DFT results

When the WIr–α-Ga2O3(11-20) interface is calculated with r2SCAN, the interfacial energy is 1.00 J/m2.
We ran r2SCAN on the Ta2Si–ZnO(0001) interface and found that its interfacial energy is -1.08 J/m2.